Simulation summary

* Bi8Rh3La4 (P-4m2): r²SCAN+rVV10 band center ε_6s − E_F of occupied Bi states -10.87 eV, per-atom electron population of the occupied Bi(6p) states 3.3, band center ε_6p − E_F of occupied Bi states -2.53 eV
* Mg4Ag3F12 (Im-3): r2SCAN band center ε_4d − E_F of occupied Ag states -1.65 eV, per-atom electron population of the occupied F(2p) states 5.8, band center ε_2p − E_F of occupied F states -3.84 eV
* La2CaAs2 (P4/mbm): r²SCAN+rVV10 band center ε_4p − E_F of occupied As states -2.62 eV
* Sn2CuSb3 (Cc): r²SCAN+rVV10 band center ε_5s − E_F of occupied Sb states -9.87 eV, per-atom electron population of the occupied Sb(5p) states 3.5, band center ε_5p − E_F of occupied Sb states -3.32 eV
* In2Ti3HfC2 (P3m1): r2SCAN band center ε_5p − E_F of occupied In states -2.73 eV, per-atom electron population of the occupied C(2p) states 3.4, band center ε_2p − E_F of occupied C states -3.50 eV
* La5CS4 (I4/m): r2SCAN band center ε_3p − E_F of occupied S states -4.47 eV
* La6GeAs2Se3 (C2/m): r²SCAN+rVV10 band center ε_4p − E_F of occupied Se states -4.09 eV
* Pa3LiRb4S8 (R-3m): r²SCAN+rVV10 band center ε_3p − E_F of occupied S states -3.81 eV
* NiTa2TeSe4 (Cmcm): r²SCAN+rVV10 band center ε_5p − E_F of occupied Te states -3.71 eV, per-atom electron population of the occupied Se(4p) states 4.4, band center ε_4p − E_F of occupied Se states -3.53 eV
* RbAgPuSeS2 (P21/m): r²SCAN+rVV10 band center ε_5f − E_F of occupied Pu states -1.70 eV, per-atom electron population of the occupied Se(4p) states 4.7, band center ε_4p − E_F of occupied Se states -2.22 eV, per-atom electron population of the occupied S(3p) states 4.6, band center ε_3p − E_F of occupied S states -2.64 eV
* MgLa3Ba3Te8 (R-3m): r²SCAN+rVV10 band center ε_5s − E_F of occupied Te states -11.42 eV, per-atom electron population of the occupied Te(5p) states 4.9, band center ε_5p − E_F of occupied Te states -3.11 eV